r2SCAN+rVV10 gives the (110) surface of TiMnRuAl (space group F-43m) an E_surf of 2.38 J m⁻².
r2SCAN+D3(BJ) gives Si4C3Ge (space group P-43m) (+3% biaxial strain in the (001) plane) (remark: doubtful: the k-mesh, or the interpolation on it, may be too coarse) a density of states within about 0.2 eV of the Fermi energy of 0.102 states/eV per atom.
HSE06+SOC gives electron carriers in BaYCuTe₂S (space group Cmcm) a peak thermoelectric power factor per relaxation time at 300 K of 3.0 ×10¹⁰ W/(m K² s), a peak thermoelectric power factor per relaxation time at 600 K of 8.3 ×10¹⁰ W/(m K² s) and a peak thermoelectric power factor per relaxation time at 900 K of 15 ×10¹⁰ W/(m K² s).
r2SCAN meta-GGA gives Fr₄PdSi₂O₇ (space group P1̄) a Pd 4d PDOS per atom integrated over occupied states of 8.6, a Pd 4d-band center vs. VBM (occupied states) of -1.61 eV, a Si 3p PDOS per atom integrated over occupied states of 0.9, a Si 3p-band center vs. VBM (occupied states) of -4.61 eV, an O 2p PDOS per atom integrated over occupied states of 5.2 and an O 2p-band center vs. VBM (occupied states) of -2.88 eV.
HSE06 hybrid DFT gives Al₂CrS₄ (space group I4̄) a theoretical band gap of 2.51 eV.
r2SCAN meta-GGA gives LaScNi₂Ga₂ (space group P3̄m1) an ε_2^inter(3 eV) of 11 and an ε_2^inter(5 eV) of 7.3.
DFT (PBEsol) predicts that geikielite (MgTiO3) (space group R-3) has a lowest zone-centre optic mode frequency (negative when imaginary) of 223.5 cm-1, a lattice thermal conductivity at 300 K, averaged over x, y and z of 11.11 W/m·K, an in-plane (⊥ c) lattice thermal conductivity at 300 K of 11.53 W/m·K, a c-axis phonon thermal conductivity κ_ph at T = 300 K of 10.27 W/m·K and an average lattice thermal conductivity of the isotopically pure crystal at 300 K of 11.21 W/m·K. Experimentally, it has a thermal conductivity of 7.53 W/(m K) (commercial dielectric ceramic grade) and a thermal conductivity of 6.7 W/(m K) (ceramic, 298 K, 1.7% porosity).
r2SCAN meta-GGA gives Ca₂In₂O₅ (space group Pnma) a d_NN(In–O) of 2.03 angstrom and a d_NN(Ca–O) of 2.30 angstrom.
r2SCAN meta-GGA gives Ca2Au2InGa3 (space group Cm) a N(E_F) of 0.27 per eV per atom.
r2SCAN meta-GGA gives BaPdCu₂Ga₄ (space group R3̄m) a Ba 5d PDOS at E_F (states/eV/Ba atom) of 0.46, a Pd 4d PDOS at E_F (states/eV/Pd atom) of 0.24, a Cu 3d PDOS at E_F (states/eV/Cu atom) of 0.098, a Ga 4s PDOS at E_F (states/eV/Ga atom) of 0.046 and a Ga 4p PDOS at E_F (states/eV/Ga atom) of 0.37.
r2SCAN meta-GGA gives tetragonal LaOF (space group P4/nmm) an incompressibility of 115 GPa.
r2SCAN meta-GGA predicts that tricopper silicide (Cu₃Si) (space group Cmmm) has a real dielectric function ε_1(633 nm) of -13 and a dielectric loss factor ε″ at 633 nm wavelength of 20.